{"compound": "cohenite (Fe3C)", "method": "r2SCAN+SOC", "magnetic anisotropy constant K [MJ/m³]": 0.23, "magnetocrystalline anisotropy energy [meV per magnetic atom]": 0.019, "μ₀H_a [T]": 0.28, "dimensionless magnetic hardness (κ)": 0.26, "upper limit of the energy product [kJ/m³]": 404, "spin magnetization μ₀M [T]": 2.11, "measured": "magnetic anisotropy constant 0.334 MJ/m³ (cementite, magnetocrystalline anisotropy energy), saturation magnetisation 1.24 T (cementite)"}
{"compound": "Mn2AsTe2", "space_group": "R-3m", "method": "r2SCAN+SOC", "magnetic anisotropy constant K [MJ/m³]": 0.24, "magnetocrystalline anisotropy energy [meV per magnetic atom]": 0.086, "μ₀H_a [T]": 0.82, "dimensionless magnetic hardness (κ)": 0.75, "upper limit of the energy product [kJ/m³]": 107, "spin magnetization μ₀M [T]": 0.73}
{"compound": "D019 PtCo3", "method": "r2SCAN+SOC", "magnetic anisotropy constant K [MJ/m³]": -1.86, "magnetocrystalline anisotropy energy [meV per magnetic atom]": -0.19, "spin magnetization μ₀M [T]": 1.46, "measured": "magnetic anisotropy constant 2 MJ/m³ (hcp, uniaxial Ku, rounded to one digit), saturation magnetisation 1.382 T (hexagonal)"}
{"compound": "RhNi4La", "space_group": "Cmmm", "method": "r2SCAN+SOC", "magnetic anisotropy constant K [MJ/m³]": 0.54, "magnetocrystalline anisotropy energy [meV per magnetic atom]": 0.060, "μ₀H_a [T]": 4.7, "dimensionless magnetic hardness (κ)": 2.84, "upper limit of the energy product [kJ/m³]": 17, "spin magnetization μ₀M [T]": 0.29}
{"compound": "Mn3P4O14", "space_group": "P-1", "method": "r2SCAN+SOC", "magnetic anisotropy constant K [MJ/m³]": 0.52, "magnetocrystalline anisotropy energy [meV per magnetic atom]": 0.30, "μ₀H_a [T]": 2.4, "dimensionless magnetic hardness (κ)": 1.47, "upper limit of the energy product [kJ/m³]": 61, "spin magnetization μ₀M [T]": 0.55}
{"compound": "RhCoV", "space_group": "Cm", "method": "r2SCAN+SOC", "magnetic anisotropy constant K [MJ/m³]": 0.024, "magnetocrystalline anisotropy energy [meV per magnetic atom]": 0.0028, "spin magnetization μ₀M [T]": 0.19}
{"compound": "In3Pt12V", "space_group": "P4/mmm", "method": "r2SCAN+SOC", "magnetic anisotropy constant K [MJ/m³]": 1.20}
{"compound": "Pt2Rh5Fe", "space_group": "I4/mmm", "method": "r2SCAN+SOC", "magnetic anisotropy constant K [MJ/m³]": 1.01, "magnetocrystalline anisotropy energy [meV per magnetic atom]": 0.71}